Computed values

amorphous Si0.81Al0.13B0.06O1.9; r²SCAN+rVV10 (remark: a learned potential made the glass); vibrational specific heat (harmonic, T = 500 K): 0.984 J g⁻¹ K⁻¹; vibrational specific heat (harmonic, T = 600 K): 1.05 J g⁻¹ K⁻¹
amorphous In72Hf28 oxide; r²SCAN+rVV10 (remark: a learned potential made the glass); vibrational specific heat (harmonic, T = 100 K): 0.148 J g⁻¹ K⁻¹; vibrational specific heat (harmonic, T = 150 K): 0.214 J g⁻¹ K⁻¹; vibrational specific heat (harmonic, T = 200 K): 0.264 J g⁻¹ K⁻¹; vibrational specific heat (harmonic, T = 250 K): 0.301 J g⁻¹ K⁻¹; vibrational specific heat (harmonic, T = 300 K): 0.327 J g⁻¹ K⁻¹; vibrational specific heat (harmonic, T = 400 K): 0.359 J g⁻¹ K⁻¹